DFT results

r2SCAN predicts that TiAcO3 in Pnma has an E_f of -3.51 eV/atom.